TaHfSi$_4$ in F222 / SevenNet-l3i5 (machine-learned potential) / volume of the conventional unit cell: 366.8 Å³ / number of formula units Z: 4 / volume per atom: 15.28 Å³
SnBaBr$_4$ in P4/nmm / rVV10 / unit cell volume: 397.5 Å³ / number of formula units Z: 2
RhRuEu$_2$Si$_2$ in P$\bar{4}$m2 / GGA-PBE / unit cell volume (6 atoms): 124.7 Å³
Pt$_3$Ta$_5$ in Cmmm / HSE / conventional cell volume: 267.2 Å³ / number of formula units Z: 2 / volume per atom: 16.70 Å³
Ba2Bi3TaO12 in P-31m / r2SCAN+rVV10 / conventional cell volume: 606.2 Å³ / number of formula units Z: 2 / volume per atom: 16.84 Å³
Al$_2$Zr in P6$_2$22 / r²SCAN / conventional cell volume: 173.9 Å³ / number of formula units Z: 3
Fe$_4$MgSrO$_8$ in P2$_1$ / HSE / unit cell volume: 406.6 Å³ / number of formula units Z: 2
GaIrMg in Pnma / GGA-PBEsol / unit-cell volume (12 atoms): 195.1 Å³ / volume per atom: 16.26 Å³
beta-pyrochlore Os$_2$CsO$_6$ / rev-vdW-DF2 / cell volume: 1058 Å³ / number of formula units Z: 8
BiSeBr in P6$_3$mc / PET-MAD-S 1.6+D3(BJ) (machine-learned potential) / unit-cell volume (Z = 2): 188.4 Å³
Sn$_2$N$_3$O$_{10}$ in Cm / r²SCAN / cell volume V (Z = 2): 412.2 Å³
AgNi$_3$N in Pm$\bar{3}$m / r²SCAN / volume of the unit cell (5 atoms): 54.55 Å³